DFT results

1. HfZrI₄Cl₄ (P2): DFT (LDA) cell volume (10 atoms) 297.0 Å³, volume per atom 29.70 Å³
2. Al3NAs2 (I-4m2): PET-MAD-S 1.6+D3(BJ) (machine-learned potential) cell volume 211.2 Å³, number of formula units Z 2
3. MoSi₃C₄ (P3m1): DFT-PBE cell volume 88.74 Å³, number of atoms in the cell 8
4. YAgSe₂ (P2₁2₁2₁): DFT-PBEsol cell volume 379.2 Å³, number of atoms in the cell 16, volume per atom 23.70 Å³
5. WSiC₂ (P3m1): DFT-PBEsol cell volume 46.20 Å³, number of formula units Z 1
6. ZnRh7 (Fm-3m): DFT-HSE06 cell volume (Z = 4) 431.4 Å³
7. Sn₄STe₃ (R3̄m): r2SCAN0+SOC cell volume (hexagonal axes) 718.8 Å³, number of atoms in the cell 24
8. LaCuF₄ (P4/mmm): DFT-HSE06 cell volume 89.25 Å³, number of formula units Z 1
9. Ti8Ru3Pd (P4/mmm): PET-OMat-S (machine-learned potential) cell volume (Z = 1) 186.1 Å³
10. Hf₂AuCuSi₄ (P4̄m2): PET-MAD-S 1.6 (machine-learned potential) cell volume (8 atoms) 127.1 Å³
11. RhZnAl3 (P21/c): DFT-r2SCAN cell volume (Z = 4) 299.0 Å³, volume per atom 14.95 Å³
12. AlNi₂Cu₃ (P6/mmm): PET-OMat-S (machine-learned potential) cell volume (Z = 1) 77.18 Å³
13. calcite CaCO₃: SevenNet-l3i5 (machine-learned potential) cell volume (hexagonal axes) 381.3 Å³, number of formula units Z 6
14. Cd₅BeS₃Te₃ (Cm): DFT-PBEsol cell volume 641.6 Å³, number of formula units Z 2
15. SnGe₃SSe₃ (Pm): rVV10 cell volume 201.4 Å³, number of atoms in the cell 8
16. Ta₅Cu (C2/m): EAM (force field) (remark: doubtful: it relaxed to a cell whose proportions differ from the given one's by over 8%) cell volume (12 atoms) 204.2 Å³